DFT results

We ran r2SCAN on NaCdBO₃ (C2/c, No. 15) and found that its unit cell volume is 284.1 Å³, its number of atoms in the cell is 24 and its volume per atom is 11.84 Å³. When K2Ti2F9 (P1) is calculated with r2SCAN+U, the unit-cell volume (Z = 1) is 205.9 Å³. We ran PBEsol on BeZnSn₂P₂As₂ (P1, No. 1) and found that its volume of the conventional unit cell is 176.7 Å³ and its number of atoms in the cell is 8. We ran r2SCAN on sodium tetrafluoroborate (I4̄, No. 82) and found that its unit cell volume is 260.0 Å³ and its number of atoms in the cell is 12. We ran rev-vdW-DF2 on MoSeTe (P6₃mc, No. 186) and found that its unit cell volume is 137.6 Å³ and its number of atoms in the cell is 6. When CoPt (P6₃/mmc, No. 194) is calculated with PBE, the volume of the unit cell (Z = 2) is 54.60 Å³. When Zn₈Ge₆IrSbO₂₄ (P1̄, No. 2) is calculated with r2SCANh, the volume of the unit cell (40 atoms) is 380.0 Å³. When GeSiO4 (I41md) is calculated with r2SCAN, the volume of the unit cell is 205.0 Å³, the number of formula units Z is 4 and the volume per atom is 8.542 Å³. We ran PBE on CaPt₂AuGe (P4/nmm, No. 129) and found that its unit cell volume is 195.6 Å³ and its number of formula units Z is 2. We ran MACE-MPA-0 (machine-learned potential) on Cs₃RbAg₂PAs (Pm, No. 6) and found that its cell volume is 285.3 Å³ and its number of formula units Z is 1. When In₂GaSb₃ (Imm2, No. 44) is calculated with PBEsol, the cell volume V is 390.0 Å³, the number of formula units Z is 2 and the volume per atom is 32.50 Å³. When AsSbSTe₂ (R3m, No. 160) is calculated with SevenNet-0+D3(BJ) (machine-learned potential), the unit cell volume (hexagonal axes) is 401.6 Å³ and the number of formula units Z is 3.